Compound & Space group & Functional & Result \\
\hline
TaWSi$_4$ & P4/nmm, no. 129 & DFT-r2SCAN & cell volume (12 atoms) 167.2 Å³; volume per atom 13.93 Å³ \\
ZnNiB$_2$O$_5$ & P$\bar{1}$, no. 2 & DFT-PBEsol & cell volume (Z = 2) 168.7 Å³; volume per atom 9.370 Å³ \\
Ca$_2$Nb$_3$W$_3$O$_{18}$ & P$\bar{3}$m1, no. 164 & DFT-r2SCAN & cell volume (Z = 1) 348.4 Å³ \\
MgSnP$_2$ & I$\bar{4}$2d, no. 122 & DFT-r2SCAN & cell volume 400.3 Å³; number of formula units Z 4 \\
BAl$_4$Sb$_3$As$_2$ & R3m, no. 160 & DFT-HSE06 & cell volume (hexagonal axes, Z = 3) 748.0 Å³ \\
GeRuO$_4$ & C2/m, no. 12 & DFT-r2SCAN & cell volume (24 atoms) 239.5 Å³; volume per atom 9.980 Å³ \\
GaAl$_2$N$_3$ & Immm, no. 71 & DFT-PBEsol & cell volume (12 atoms) 104.0 Å³; volume per atom 8.669 Å³ \\
V2FeB7 & R-3m & DFT-r2SCAN & cell volume (hexagonal axes) 456.6 Å³; number of atoms in the cell 60 \\